When Sr2Mg3Zn2 (#12) is calculated with r²SCAN, the imaginary dielectric function ε2 (interband only) at 3 eV is 5.8 and the imaginary dielectric function ε2 (interband only) at 5 eV is 2.2.

When Y2Ni4AlGe3 (#115) is calculated with r²SCAN, the imaginary dielectric function ε2 (interband only) at 3 eV is 9.7 and the imaginary dielectric function ε2 (interband only) at 5 eV is 8.2.

When Y2Pt5Zn5 (#47) is calculated with r²SCAN, the imaginary dielectric function ε2 (interband only) at 3 eV is 8.2 and the imaginary dielectric function ε2 (interband only) at 5 eV is 6.9.

We ran r²SCAN on MnFeSb (#216) and found that its imaginary dielectric function ε2 (interband only) at 0.5 eV is 18, its imaginary dielectric function ε2 (interband only) at 0.75 eV is 7.8, its imaginary dielectric function ε2 (interband only) at 1 eV is 12, its imaginary dielectric function ε2 (interband only) at 1.25 eV is 14, its imaginary dielectric function ε2 (interband only) at 1.5 eV is 16 and its imaginary dielectric function ε2 (interband only) at 2 eV is 13.

We ran r²SCAN on Sc3Ag2Zn (#164) and found that its imaginary dielectric function ε2 (interband only) at 3 eV is 8.5 and its imaginary dielectric function ε2 (interband only) at 5 eV is 6.6.

We ran r²SCAN on V5Mo3 (#65) and found that its imaginary dielectric function ε2 (interband only) at 3 eV is 23 and its imaginary dielectric function ε2 (interband only) at 5 eV is 13.

When MgZrAu4 (#12) is calculated with r²SCAN, the imaginary dielectric function ε2 (interband only) at 0.5 eV is 35, the imaginary dielectric function ε2 (interband only) at 0.75 eV is 26, the imaginary dielectric function ε2 (interband only) at 1 eV is 19, the imaginary dielectric function ε2 (interband only) at 1.25 eV is 17, the imaginary dielectric function ε2 (interband only) at 1.5 eV is 17 and the imaginary dielectric function ε2 (interband only) at 2 eV is 18.

When Sr4Zn3In (#139) is calculated with r²SCAN, the imaginary dielectric function ε2 (interband only) at 3 eV is 4.3 and the imaginary dielectric function ε2 (interband only) at 5 eV is 5.0.

We ran r²SCAN on CaRuAsF (#129) and found that its imaginary dielectric function ε2 (interband only) at 0.5 eV is 2.2, its imaginary dielectric function ε2 (interband only) at 0.75 eV is 4.8, its imaginary dielectric function ε2 (interband only) at 1 eV is 4.6, its imaginary dielectric function ε2 (interband only) at 1.25 eV is 4.8, its imaginary dielectric function ε2 (interband only) at 1.5 eV is 4.6 and its imaginary dielectric function ε2 (interband only) at 2 eV is 13.

We ran r²SCAN on PtCu7 (#225) and found that its imaginary dielectric function ε2 (interband only) at 0.5 eV is 37, its imaginary dielectric function ε2 (interband only) at 0.75 eV is 92, its imaginary dielectric function ε2 (interband only) at 1 eV is 46, its imaginary dielectric function ε2 (interband only) at 1.25 eV is 29, its imaginary dielectric function ε2 (interband only) at 1.5 eV is 23 and its imaginary dielectric function ε2 (interband only) at 2 eV is 16.

We ran r²SCAN on Pd8As (#139) and found that its imaginary dielectric function ε2 (interband only) at 3 eV is 10 and its imaginary dielectric function ε2 (interband only) at 5 eV is 5.3.

We ran r²SCAN on Sr3Cu4Si2 (C2/m) and found that its imaginary dielectric function ε2 (interband only) at 0.5 eV is 56, its imaginary dielectric function ε2 (interband only) at 0.75 eV is 29, its imaginary dielectric function ε2 (interband only) at 1 eV is 25, its imaginary dielectric function ε2 (interband only) at 1.25 eV is 22, its imaginary dielectric function ε2 (interband only) at 1.5 eV is 21 and its imaginary dielectric function ε2 (interband only) at 2 eV is 14.

When LaSc5Zn4 (#123) is calculated with r²SCAN, the imaginary dielectric function ε2 (interband only) at 0.5 eV is 37, the imaginary dielectric function ε2 (interband only) at 0.75 eV is 20, the imaginary dielectric function ε2 (interband only) at 1 eV is 23, the imaginary dielectric function ε2 (interband only) at 1.25 eV is 25, the imaginary dielectric function ε2 (interband only) at 1.5 eV is 23 and the imaginary dielectric function ε2 (interband only) at 2 eV is 19.

When LaZn4 (#63) is calculated with r²SCAN, the imaginary dielectric function ε2 (interband only) at 0.5 eV is 108, the imaginary dielectric function ε2 (interband only) at 0.75 eV is 66, the imaginary dielectric function ε2 (interband only) at 1 eV is 39, the imaginary dielectric function ε2 (interband only) at 1.25 eV is 28, the imaginary dielectric function ε2 (interband only) at 1.5 eV is 19 and the imaginary dielectric function ε2 (interband only) at 2 eV is 17.

When Ta2Ru5As (#55) is calculated with r²SCAN, the imaginary dielectric function ε2 (interband only) at 3 eV is 37 and the imaginary dielectric function ε2 (interband only) at 5 eV is 17.

We ran r²SCAN on YB12 (Fm-3m) and found that its imaginary dielectric function ε2 (interband only) at 0.5 eV is 6.4, its imaginary dielectric function ε2 (interband only) at 0.75 eV is 6.5, its imaginary dielectric function ε2 (interband only) at 1 eV is 5.7, its imaginary dielectric function ε2 (interband only) at 1.25 eV is 2.3, its imaginary dielectric function ε2 (interband only) at 1.5 eV is 1.2 and its imaginary dielectric function ε2 (interband only) at 2 eV is 5.5.

When Ti3CO3 (#11) is calculated with r²SCAN, the imaginary dielectric function ε2 (interband only) at 0.5 eV is 24, the imaginary dielectric function ε2 (interband only) at 0.75 eV is 25, the imaginary dielectric function ε2 (interband only) at 1 eV is 30, the imaginary dielectric function ε2 (interband only) at 1.25 eV is 15, the imaginary dielectric function ε2 (interband only) at 1.5 eV is 9.4 and the imaginary dielectric function ε2 (interband only) at 2 eV is 5.2.

When Nb4ZnC2S (#187) is calculated with r²SCAN, the imaginary dielectric function ε2 (interband only) at 3 eV is 14 and the imaginary dielectric function ε2 (interband only) at 5 eV is 10.

We ran r2SCAN+rVV10 on Sn5SbTe4 (#87) and found that its imaginary dielectric function ε2 (interband only) at 0.5 eV is 27, its imaginary dielectric function ε2 (interband only) at 0.75 eV is 12, its imaginary dielectric function ε2 (interband only) at 1 eV is 22, its imaginary dielectric function ε2 (interband only) at 1.25 eV is 50, its imaginary dielectric function ε2 (interband only) at 1.5 eV is 92 and its imaginary dielectric function ε2 (interband only) at 2 eV is 34.

When YAgGa2 (#62) is calculated with r²SCAN, the imaginary dielectric function ε2 (interband only) at 3 eV is 21 and the imaginary dielectric function ε2 (interband only) at 5 eV is 6.3.

When Zn9GaAl2 (#123) is calculated with r²SCAN, the imaginary dielectric function ε2 (interband only) at 0.5 eV is 124, the imaginary dielectric function ε2 (interband only) at 0.75 eV is 33, the imaginary dielectric function ε2 (interband only) at 1 eV is 14, the imaginary dielectric function ε2 (interband only) at 1.25 eV is 7.8, the imaginary dielectric function ε2 (interband only) at 1.5 eV is 5.0 and the imaginary dielectric function ε2 (interband only) at 2 eV is 5.9.

When Sr3Pd2Al9 (#71) is calculated with r²SCAN, the imaginary dielectric function ε2 (interband only) at 3 eV is 12 and the imaginary dielectric function ε2 (interband only) at 5 eV is 5.4.

When Ca6Pd2Si (#189) is calculated with r²SCAN, the imaginary dielectric function ε2 (interband only) at 0.5 eV is 37, the imaginary dielectric function ε2 (interband only) at 0.75 eV is 21, the imaginary dielectric function ε2 (interband only) at 1 eV is 16, the imaginary dielectric function ε2 (interband only) at 1.25 eV is 21, the imaginary dielectric function ε2 (interband only) at 1.5 eV is 13 and the imaginary dielectric function ε2 (interband only) at 2 eV is 13.

When TiNiRhGe (#119) is calculated with r²SCAN, the imaginary dielectric function ε2 (interband only) at 3 eV is 20 and the imaginary dielectric function ε2 (interband only) at 5 eV is 10.

We ran r²SCAN on Ni2PtGe (#140) and found that its imaginary dielectric function ε2 (interband only) at 3 eV is 14 and its imaginary dielectric function ε2 (interband only) at 5 eV is 8.0.

We ran r2SCAN+rVV10 on La6Ir2Se3S (#12) and found that its imaginary dielectric function ε2 (interband only) at 0.5 eV is 39, its imaginary dielectric function ε2 (interband only) at 0.75 eV is 32, its imaginary dielectric function ε2 (interband only) at 1 eV is 14, its imaginary dielectric function ε2 (interband only) at 1.25 eV is 7.5, its imaginary dielectric function ε2 (interband only) at 1.5 eV is 5.3 and its imaginary dielectric function ε2 (interband only) at 2 eV is 2.6.

We ran r²SCAN on LaMgPd2P2 (P-3m1) and found that its imaginary dielectric function ε2 (interband only) at 0.5 eV is 38, its imaginary dielectric function ε2 (interband only) at 0.75 eV is 26, its imaginary dielectric function ε2 (interband only) at 1 eV is 21, its imaginary dielectric function ε2 (interband only) at 1.25 eV is 14, its imaginary dielectric function ε2 (interband only) at 1.5 eV is 10 and its imaginary dielectric function ε2 (interband only) at 2 eV is 7.2.

We ran r²SCAN on La2Ir5AlB2 (#127) and found that its imaginary dielectric function ε2 (interband only) at 3 eV is 14 and its imaginary dielectric function ε2 (interband only) at 5 eV is 13.

When Sc4AsS4 (I4/m) is calculated with r²SCAN, the imaginary dielectric function ε2 (interband only) at 3 eV is 5.3 and the imaginary dielectric function ε2 (interband only) at 5 eV is 6.6.

We ran r²SCAN on Ni4RuAl5 (#123) and found that its imaginary dielectric function ε2 (interband only) at 3 eV is 8.1 and its imaginary dielectric function ε2 (interband only) at 5 eV is 9.7.

When Ba5La3Te8 (#166) is calculated with r2SCAN+rVV10, the imaginary dielectric function ε2 (interband only) at 3 eV is 3.0 and the imaginary dielectric function ε2 (interband only) at 5 eV is 7.2.

When BaSr4Zn (#123) is calculated with r²SCAN, the imaginary dielectric function ε2 (interband only) at 3 eV is 4.0 and the imaginary dielectric function ε2 (interband only) at 5 eV is 2.3.